Calculated properties

[r2SCAN+rVV10] monoclinic CeTe4Br6 (space group C2/m): average Bader charge of Ce = 2.04 e, average Bader charge of Te = 0.33 e, average Bader charge of Br = -0.56 e
[r2SCAN+rVV10 shifted to the HSE06 gap] orthorhombic RbGaGeSe3 (space group Cmcm): calculated absorption onset energy minus bandgap = 0.39 eV, direct absorption onset at α = 10 μm⁻¹ = 1.48 eV, coefficient of direct absorption for 589 nm light = 11 per μm, ideal solar conversion efficiency of a 0.5 micron thick PV cell without phonon-assisted absorption = 21.3 %